Simulation summary

[r2SCAN] MoVB₄ (space group P6/mmm): ρ_0 × λ (∥ c) = 5.884 10⁻¹⁶ Ω m²
[r2SCAN+rVV10 with dielectric-dependent hybrid r2SCAN band edges] I-42d MgSiAs2(110) on I-42d AgAlS2(110) (remark: not checked against measurements): VBO (MgSiAs₂ − AgAlS₂) = 1.45 eV, CBO (MgSiAs₂ − AgAlS₂) = -0.38 eV
[r2SCAN] Mn₃Ni₃As₂P (space group P6̄2m): EFG tensor eigenvalue V_zz for P = 0.65 ×10²¹ V/m², P quadrupolar asymmetry parameter η_Q = 0.99
[HSE06] MoAu5 (space group Cmmm) (remark: not the ground state): E_f = 0.23 eV/atom
[rev-vdW-DF2] Cd3Hg3S2Se4 (space group P3m1): atomic volume = 28.8 Å³ per atom
[r2SCAN] amorphous Ti51Hf26Nb18Al5 (remark: a learned potential made the glass; some cells are partly ordered): harmonic heat capacity at 500 K = 0.275 J/g·K, harmonic heat capacity at 600 K = 0.277 J/g·K
[r2SCAN+U] KAg₂NpCl₈ (space group P1̄): K 3p orbital occupancy per atom = 6.0, centroid of the occupied K 3p PDOS (E_VBM = 0) = -12.45 eV, Ag 4d orbital occupancy per atom = 9.7, centroid of the occupied Ag 4d PDOS (E_VBM = 0) = -2.59 eV, Np 6d orbital occupancy per atom = 2.1, Np 5f orbital occupancy per atom = 3.8
[r2SCAN+rVV10] BaGdCuSe₃ (space group Cmcm): distance to the convex hull = 0.0 meV/atom, cohesion energy = 4.96 eV/atom, D_calc = 6.38 g cm⁻³
[r2SCAN+rVV10] K2ZnGeTe4 (space group I-42m): m* of holes parallel to the (001) plane = 0.58 mₑ, hole effective mass along [001] = 0.86 mₑ
[HSE06] Al₃Ga₂P₃Se₃ (space group Pmm2): average distance from Al to its 4 nearest neighbors = 2.390 angstrom
[r2SCAN+rVV10] TlThTe₂Br (space group P2₁/m): shortest Th–Br distance = 2.78 angstrom, shortest Th–Te distance = 3.09 angstrom, shortest Tl–Te distance = 3.39 angstrom
[PET-OMat-S (machine-learned potential)] Pb₃Sn₂SeTe₄ (space group I4mm), at a pressure of 6 GPa: lowest zone-centre optic mode frequency (negative when imaginary) = 14.57 cm^-1
[PBEsol] BaTaCoO₆ (space group P312), parallel spins: magnetic moment = 0.22 Bohr magnetons per atom
[r2SCAN] β-Li₃AsO₄: elastic constant C11 = 127 GPa, elastic constant C12 = 52.1 GPa, elastic constant C13 = 39.9 GPa, elastic constant C22 = 127 GPa, elastic constant C23 = 37.3 GPa, elastic constant C33 = 129 GPa
[PBEsol] Sr₄AlGa₃O₁₀ (space group Fmm2), at the lattice parameters of Ca₄AlGa₃O₁₀: lowest zone-centre optic mode frequency (negative when imaginary) = 125.2 cm^-1, mean clamped-ion dielectric constant = 3.868, static refractive index n(0) averaged over directions = 1.967
[PBEsol] Cd₄ZnSeTe₄ (space group I4̄m2), neutral antisite cadmium on the tellurium sublattice (Cd_Te) (next to 2 Cd and 2 Zn), supercell size: 30 atoms: computed energy gap between occupied and unoccupied states = 0.162 eV